Simulation summary

At the r²SCAN level, Ca4TlPb3 in P4/mmm, tetragonal shows an absorptive part of the interband relative permittivity at 0.5 eV of 70, an absorptive part of the interband relative permittivity at 0.75 eV of 68, an absorptive part of the interband relative permittivity at 1 eV of 22, an absorptive part of the interband relative permittivity at 1.25 eV of 12, an absorptive part of the interband relative permittivity at 1.5 eV of 8.9 and an absorptive part of the interband relative permittivity at 2 eV of 4.2.

At the r2SCAN+rVV10 level, AcTaS4 in I4_1/amd, tetragonal shows a mean Bader charge on actinium atoms of 2.14 e, a mean Bader charge on tantalum atoms of 2.12 e and a mean Bader charge on sulfur atoms of -1.06 e.

According to r2SCAN with HSE06 band edges, La on Ca's site in CaWO4 in I41/a (remark: further charges may be stable) has an emission FWHM at 300 K for hole capture in charge state 0 of 0.71 eV.

At the r²SCAN level, Na4SiO4 in P-1 (at 600 K) shows a wavenumber below which modes carry 50% of the heat in a polycrystal with 100 nm grains of 76 cm-1 and a wavenumber below which modes carry 90% of the heat in a polycrystal with 100 nm grains of 257 cm-1.

According to HSE, Cs2Be2F7 in C2/m, monoclinic has a calculated VBM–CBM gap of 0.00 eV.

According to r2SCAN+rVV10 with HSE06 band edges, interstitial Co in monoclinic As2Se3 in P21/c has a (2+/+) CTL above the VBM of 0.37 eV, a (2+/+) CTL below the CBM of 1.63 eV, a (+/−) CTL above the VBM of 1.32 eV and a (+/−) CTL below the CBM of 0.68 eV.

According to PET-OMat-S (machine-learned potential), Rh3Pd3Zn3InGa2 in Cmm2, orthorhombic has a polycrystalline transverse sound velocity of 2.120 km s⁻¹ and a θ_D from the mean sound velocity of 289.6 K.

At the HSE06 with spin-orbit coupling level, Sr2Cd2Bi3 in C2/m, monoclinic shows a calculated VBM–CBM gap of 0.00 eV.

At the r²SCAN level, Rh3Zn2Ga in P4/mmm, tetragonal shows an unscreened Drude plasma energy of 6.22 eV, a minimum Drude plasma frequency over polarization directions of 5.83 eV, a lowest-energy plasmon of 19.17 eV, a total solar absorptance of an opaque surface of 40 %, a luminous transmittance T_lum for a 10 nm thin film of 28 % and a spectral width of the hyperbolic regime of 0.00 eV.

According to r²SCAN, GaPO2S2 in C2, monoclinic has a mean Bader charge on gallium atoms of 1.67 e, a mean Bader charge on phosphorus atoms of 2.92 e, a mean Bader charge on oxygen atoms of -1.48 e and a mean Bader charge on sulfur atoms of -0.82 e.

According to GGA-PBEsol, CaPtP in I4_1md, tetragonal has a lowest zone-centre optic mode frequency (negative when imaginary) of 87.30 cm-1, an ab-plane electron-phonon resistivity at 300 K of 31.05 μΩ-cm, a c-axis resistivity due to electron-phonon scattering at 300 K of 32.63 μΩ-cm, an electron-phonon coupling constant λ of 0.434 and an electronic mean free path at T = 300 K of 6.350 nm.

According to HSE, K3AcOs2O9 in P-3m1, trigonal has a calculated VBM–CBM gap of 0.00 eV.

According to r2SCAN+rVV10, hexagonal Pt2Si3 (0001) on top of trigonal HfSe2 (0001) has a shortest interatomic distance across the interface of 2.44 angstrom and an interface dipole of -1.15 eV.

At the r2SCAN+rVV10 level, Ba3ScSb3 in P21/c shows an electron density-of-states effective mass of 3.6 m_0, an effective DOS N_c (T = 300 K) of 1.7e+20 per cm³, an energy separation to the next conduction band of 0.00 eV, an effective mass of a hole (m*_h) of 1.7 m_0, an effective hole mass for density of states calculations of 2.6 m_0 and an effective density of states in the valence band at 300 K of 1.1e+20 per cm³.

According to r2SCAN+rVV10, C15 NdPt2 (110) on top of orthorhombic KNbO3 (010) has a shortest interatomic distance across the interface of 2.29 angstrom and an interface dipole of -0.21 eV.

At the rVV10 level, PtSBr2 in P21/m (remark: without LO-TO splitting) shows a highest optical phonon frequency at Γ of 362 cm-1.

At the r²SCAN level, SrY4Si3O13 in P6_3, hexagonal shows a mean Bader charge on strontium atoms of 1.63 e, a mean Bader charge on yttrium atoms of 2.30 e, a mean Bader charge on silicon atoms of 3.30 e and a mean Bader charge on oxygen atoms of -1.60 e.

According to LDA, K2CuAuC4 in P4/mmm, tetragonal has a formation enthalpy of 0.47 eV/atom.

At the r²SCAN level, YNiAl4 in Cmcm, orthorhombic shows a maximum ρλ over the transport axes of 33.6 ×10⁻¹⁶ Ω m².

According to r2SCAN+U, Na2VSi2O7 in C2/c has a bulk elastic modulus of 93 GPa.

According to r2SCAN+rVV10, orthorhombic BiSbSe3 in Pnma, orthorhombic has a formation enthalpy of -0.36 eV/atom.

According to r2SCAN+rVV10, Ta2V4FeIr in Pm, monoclinic (+1% [010] uniaxial strain) has a density of electronic states g(E) within roughly 0.2 eV on either side of the Fermi level of 0.632 states/eV per atom.

According to r2SCAN+U+rVV10, RbPbMnBr5 in C2/c, monoclinic has a centroid of the occupied Mn 3d PDOS (E_VBM = 0) of -3.28 eV, a Br 4p PDOS per atom integrated over occupied states of 5.6 and a centroid of the occupied Br 4p PDOS (E_VBM = 0) of -1.78 eV.

At the r²SCAN level, Fr2RaZn3F12 in R-3m, rhombohedral shows a saturation magnetization of 0.076 T and a spin polarization P at the Fermi energy of -100 %.